{"compound": "orthorhombic Ca₂TlN", "space_group": "Cmcm", "method": "DFT (r2SCAN)", "free-carrier plasma frequency [eV]": 3.05, "RMS Fermi velocity [×10⁵ m/s]": 5.07, "interconnect figure of merit ρλ [×10⁻¹⁶ Ω m²]": 29.3, "lowest plasma frequency ωp [eV]": 0.52, "ωp,max [eV]": 4.25, "electrical resistivity times electron mean free path (ρ·λ) for transport along the best axis [×10⁻¹⁶ Ω m²]": 15.5}
{"compound": "Sr2CuAuAl4", "space_group": "Amm2", "method": "DFT (r2SCAN)", "free-carrier plasma frequency [eV]": 4.34, "RMS Fermi velocity [×10⁵ m/s]": 6.41, "interconnect figure of merit ρλ [×10⁻¹⁶ Ω m²]": 18.0, "lowest plasma frequency ωp [eV]": 3.77, "ωp,max [eV]": 4.62, "electrical resistivity times electron mean free path (ρ·λ) for transport along the best axis [×10⁻¹⁶ Ω m²]": 16.9}
{"compound": "monoclinic Ni₈B₂As", "space_group": "C2/m", "method": "DFT (r2SCAN)", "free-carrier plasma frequency [eV]": 3.67, "RMS Fermi velocity [×10⁵ m/s]": 2.88, "interconnect figure of merit ρλ [×10⁻¹⁶ Ω m²]": 11.6, "lowest plasma frequency ωp [eV]": 2.85, "ωp,max [eV]": 4.39, "electrical resistivity times electron mean free path (ρ·λ) for transport along the best axis [×10⁻¹⁶ Ω m²]": 8.65}
{"compound": "monoclinic Cs₃PaPu₂Se₆", "space_group": "C2/m", "method": "r²SCAN+rVV10", "free-carrier plasma frequency [eV]": 0.42, "RMS Fermi velocity [×10⁵ m/s]": 0.47, "interconnect figure of merit ρλ [×10⁻¹⁶ Ω m²]": 152, "lowest plasma frequency ωp [eV]": 0.26, "ωp,max [eV]": 0.51, "electrical resistivity times electron mean free path (ρ·λ) for transport along the best axis [×10⁻¹⁶ Ω m²]": 106}